Computed values

With HSE06, we obtain for tetragonal AgGaS₂ (+1.2% biaxial strain in the (100) plane) a conduction-band effective mass of 0.19 m0. With LDA, we obtain for ordered Zn₀.₇₅Cd₀.₂₅Se₂ [R3̄] (remark: doubtful) a conduction-band effective mass of 0.28 m0. With r²SCAN+rVV10, we obtain for Cs₂Mg₂InCl₇ [I4/mmm] a conduction-band effective mass of 0.82 m0. With PBEsol, we obtain for CsKZnSiTe₄ [I222] a conduction-band effective mass of 0.35 m0. With r2SCAN, we obtain for ZrWMoO₈ [R3] a conduction-band effective mass of 2.80 m0. Calculations on Li₅CoF₈ [Cmmm] with r²SCAN+U yield a conduction-band effective mass of 16.00 m0. Calculations on Br3F [Cmc21] with r²SCAN+D3(BJ) yield a conduction-band effective mass of 0.65 m0. With r2SCAN, we obtain for Ra₃Sc₂AmO₉ [P3̄m1] a conduction-band effective mass of 7.40 m0. With r2SCAN, we obtain for Ba₂LuBiO₆ [R3̄] a conduction-band effective mass of 0.38 m0. Calculations on BeInAlSeS₃ [P1] with PBEsol yield a conduction-band effective mass of 0.24 m0. With r2SCAN, we obtain for Li2CaNpSe4 [P2/m] a conduction-band effective mass of 9.20 m0. With r²SCAN+D4+SOC, we obtain for SiCl₂F₃I [Cmce] (at 1 GPa) a conduction-band effective mass of 1.62 m0.